DFT results

Calculations on Ti2SnO6 (C2/c, monoclinic) with r2SCAN+rVV10 yield a unit cell volume (36 atoms) of 397.4 Å³.
With revTPSS, we obtain for ScNiNS (P4/mmm, tetragonal) a volume of the unit cell of 51.42 Å³ and a number of formula units Z of 1.
With r2SCAN+rVV10, we obtain for Tb4Rh7Sb6 (Im-3m, cubic) a cell volume V (34 atoms) of 661.6 Å³ and a volume per atom of 19.46 Å³.
With PET-OMat-S (machine-learned potential), we obtain for Li2CrOBr5 (Cm, monoclinic) a cell volume V (18 atoms) of 519.2 Å³ and a volume per atom of 28.84 Å³.